Simulation summary

## molybdenum(VI) oxide in P6$_3$, (10$\bar{1}$0) in-plane biaxial strain of -1.2%
GGA-PBEsol results
energy relative to the unstrained cell: 2.047 meV/atom
mean in-plane stress, positive in tension: -2.288 GPa

## wurtzite gallium(III) nitride in P6$_3$mc, (10$\bar{1}$0) in-plane biaxial strain of +2%
PET-MAD-S 1.6 (machine-learned potential) results
energy relative to the unstrained cell: 11.00 meV/atom
mean in-plane stress, positive in tension: 7.448 GPa